| Compound | Space group | Theory | Density [g/cm³] | Decomposition energy ΔE_d (compound minus competing phases) [meV atom⁻¹] | Cohesion energy [eV atom⁻¹] | Fermi-level density of states [per eV per atom] |
|---|---|---|---|---|---|---|
| CaLaRu4Si4 | P4/mmm | r2SCAN+rVV10 | 6.71 | 4 | 6.10 | 0.44 |